First-principles data

According to r²SCAN, orthorhombic ScZrRu intermetallic [Ima2] has a reflectance (450 nm) of 55 %, a reflectance (550 nm) of 53 %, a reflectance (633 nm) of 55 % and a reflectance (650 nm) of 57 %.

At the r²SCAN level, Pd2PtGa [P4/mmm] shows a reflectance (450 nm) of 60 %, a reflectance (550 nm) of 65 %, a reflectance (633 nm) of 64 % and a reflectance (650 nm) of 64 %.

According to r²SCAN, trigonal calcium nickel copper antimonide Ca₃Ni₂Cu₂Sb₄ [P3̄m1] has a reflectance (450 nm) of 41 %, a reflectance (550 nm) of 36 %, a reflectance (633 nm) of 28 % and a reflectance (650 nm) of 30 %.

According to r²SCAN, orthorhombic praseodymium rhodium carbide PrRhC₂ [Amm2] has a reflectance (450 nm) of 36 %, a reflectance (550 nm) of 41 %, a reflectance (633 nm) of 45 % and a reflectance (650 nm) of 46 %.

At the r²SCAN level, cubic Fe₄RhPd intermetallic [F4̄3m] shows a reflectance (450 nm) of 60 %, a reflectance (550 nm) of 54 %, a reflectance (633 nm) of 57 % and a reflectance (650 nm) of 57 %.

At the r²SCAN level, orthorhombic YSc₂Rh intermetallic [Immm] shows a reflectance (450 nm) of 44 %, a reflectance (550 nm) of 50 %, a reflectance (633 nm) of 52 % and a reflectance (650 nm) of 52 %.

According to r²SCAN, tetragonal scandium palladium boride ScPd₅B [P4/mmm] has a reflectance (450 nm) of 58 %, a reflectance (550 nm) of 50 %, a reflectance (633 nm) of 47 % and a reflectance (650 nm) of 48 %.

At the r²SCAN level, tetragonal La₅Pt₃Cu₂Al₁₅ intermetallic [I4mm] shows a reflectance (450 nm) of 53 %, a reflectance (550 nm) of 56 %, a reflectance (633 nm) of 58 % and a reflectance (650 nm) of 59 %.

According to r²SCAN, La3Ag2Au9 [Immm] has a reflectance (450 nm) of 42 %, a reflectance (550 nm) of 51 %, a reflectance (633 nm) of 59 % and a reflectance (650 nm) of 61 %.

According to r²SCAN, tetragonal SrLa₂YRu intermetallic [P4/mmm] has a reflectance (450 nm) of 52 %, a reflectance (550 nm) of 49 %, a reflectance (633 nm) of 46 % and a reflectance (650 nm) of 47 %.

According to r²SCAN, hexagonal LaAg₂In intermetallic [P6₃/mmc] has a reflectance (450 nm) of 44 %, a reflectance (550 nm) of 51 %, a reflectance (633 nm) of 54 % and a reflectance (650 nm) of 55 %.

At the r²SCAN level, orthorhombic Sc₂TiPt₃ intermetallic [Immm] shows a reflectance (450 nm) of 45 %, a reflectance (550 nm) of 53 %, a reflectance (633 nm) of 51 % and a reflectance (650 nm) of 51 %.

At the r²SCAN level, hexagonal TaCoGa intermetallic [P6̄m2] shows a reflectance (450 nm) of 55 %, a reflectance (550 nm) of 52 %, a reflectance (633 nm) of 52 % and a reflectance (650 nm) of 51 %.

According to r²SCAN, ScIrIn5 [P4/mmm] has a reflectance (450 nm) of 53 %, a reflectance (550 nm) of 55 %, a reflectance (633 nm) of 58 % and a reflectance (650 nm) of 58 %.

According to r²SCAN, tetragonal La₂RuAu₃Al₄ intermetallic [P4̄m2] has a reflectance (450 nm) of 52 %, a reflectance (550 nm) of 53 %, a reflectance (633 nm) of 53 % and a reflectance (650 nm) of 52 %.

According to r²SCAN, Sc3Ni6Zn2 [Im-3m] has a reflectance (450 nm) of 64 %, a reflectance (550 nm) of 60 %, a reflectance (633 nm) of 69 % and a reflectance (650 nm) of 67 %.